Calculated properties

Calculations on GeMnRb₂S₄ in Fddd, no. 70 with r2SCAN+rVV10 yield an a-axis hole effective mass of 15 mₑ, a b-axis hole effective mass of 24 mₑ and a c-axis hole mass mh,c of 30 mₑ.

With DFT-HSE06, we obtain for Ga₆InP₇ in R3m, no. 160 (+2% biaxial strain in the (0001) plane) an out-of-plane strain ε⊥ for the (0001) orientation of -0.866 %.

With DFT (LDA), we obtain for BaGaIrSr in R3m, no. 160 a mean atomic volume of 32.3 Å³ per atom.

Calculations on AuIn₂La₃ in P4/mmm, no. 123 with DFT-r2SCAN yield a N(EF) with SOC of 0.79 per eV per atom.

Calculations on Ge₄LaMn₆Sn₂ in P6/mmm, no. 191 with DFT-r2SCAN yield an E_f of -0.21 eV/atom.

With DFT-HSE06, we obtain for Ge₃P₄ in P4̄3m, no. 215 a theoretical minimum direct energy gap of 0.82 eV and a theoretical band gap with SOC of 0.77 eV.

With DFT-HSE06, we obtain for Cu₂PaS₄Tl₂ in C2/m, no. 12 a max abs(m) in Pa atomic spheres of 0.89 μB.

With r2SCAN+rVV10, we obtain for As₂SiTe₃Y₆ in C2/m, no. 12 (remark: metallic, and in good metals electrons carry most of the heat) a Pugh ratio (K/G) of 1.55, a vl of 4.89 km s⁻¹, a shear wave velocity of 2.88 km s⁻¹, a mean sound velocity vm of 3.19 km s⁻¹, a Debye temperature of 318 K and a minimum lattice contribution to the thermal conductivity of 0.66 W m-1 K-1.